Simulation summary

Crystal, Symmetry, System, Theory, Remark, Result
monoclinic Se2S, C2, vacancy on the selenium sublattice (VSe), r2SCAN+rVV10 with HSE06 band edges, "From another starting structure this defect rearranged the whole cell, so a lower form exists, its energies are upper limits, and its levels may be wrong", unpaired electron number in the q = +1 state 1; unpaired electron number in the q = 0 state 0.00; unpaired electron number in the q = -1 state 1; unpaired electron number in the q = -2 state 0.00
NaGdSe2, R-3m, -, r2SCAN+rVV10, -, TCW -10 K
monoclinic CuPtTe4, P2/m, -, r2SCAN+rVV10, -, rigidity modulus 30.5 GPa; Young's modulus E 76.6 GPa; lateral contraction ratio ν 0.26; crystallographic density Dx 8.77 g cm⁻³; K 48.7 GPa; universal anisotropy index (5G_V/GR + KV/KR − 6) 1.3
hexagonal Ta2SiC, P6_3/mmc, -, r2SCAN, -, rigidity modulus 121 GPa; Young's modulus E 310 GPa; lateral contraction ratio ν 0.28; crystallographic density Dx 12.2 g cm⁻³; K 235 GPa; universal anisotropy index (5G_V/GR + KV/KR − 6) 1.3
tetragonal P2O2Se, I4/mmm, -, HSE06, -, frequency of the lowest Γ-point optical mode (negative values denote imaginary frequencies) -472.2 1/cm
Zn4Si3GeO12, P-1, -, PET-OMAD-S (machine-learned potential), -, V/N 9 Å^3/atom
hexagonal Dy3GaSn4, P-6, -, "phonons alone in r2SCAN, at 300 K", -, electron MFP at 300 K from r²SCAN 9.8 nm
orthorhombic Ba3ThSe7, Imm2, -, MS2, -, calculated bandgap energy 1.3 eV
Sc2NiAs2, P63mc, -, r2SCAN, -, ε2 at 0.5 eV excluding the intraband (Drude) term 5.5; ε2 at 0.75 eV excluding the intraband (Drude) term 9.0; ε2 at 1 eV excluding the intraband (Drude) term 24; ε2 at 1.25 eV excluding the intraband (Drude) term 35; ε2 at 1.5 eV excluding the intraband (Drude) term 23; ε2 at 2 eV excluding the intraband (Drude) term 15
trigonal Ti6O, P-31m, -, TPSS, -, density of states within about 0.2 eV of the Fermi energy 0.733 states/eV per atom
rhombohedral Y2RuTe, R-3m, -, HSE06, -, V/N 26 Å^3/atom
cubic Sr6BiO8, Fm-3m, -, r2SCAN, -, rigidity modulus 51.0 GPa; Young's modulus E 128 GPa; lateral contraction ratio ν 0.25; crystallographic density Dx 5.33 g cm⁻³; K 85.7 GPa; universal anisotropy index (5G_V/GR + KV/KR − 6) 0.03